Calculated properties

* cubic BaFe₄Sb₁₂ (Im3̄, no. 204): DFT (PBEsol) (remark: other calculations of this phase find no net moment) magnetic moment per formula unit 1.85 μB
* orthorhombic Al₄Ge₃O₁₂ (Pnma, no. 62): hybrid DFT (HSE06) total magnetic moment 0.00 μB per formula unit
* orthorhombic NdTiO₂N (P2₁2₁2₁, no. 19): DFT (r2SCAN) (remark: 4f moments left out) magnetic moment 0.00 μB/formula unit
* orthorhombic Rb₃CrSe₄ (Fmm2, no. 42): DFT (r2SCAN) total spin moment 1.00 μB/formula unit
* orthorhombic CaNi₅Si₃ (Pnma, no. 62): DFT (r2SCAN) magnetic moment per formula unit 0.00 μB
* NaYb4LuO6 (C2/m): DFT (r2SCAN) net magnetic moment 0.00 μB/formula unit
* Y3CoGa3Ge2 (P-62m): DFT (r2SCAN) total spin moment 0.00 μB/formula unit
* SrAg2Al (Pnma): DFT (r2SCAN) net magnetic moment 0.00 μB per formula unit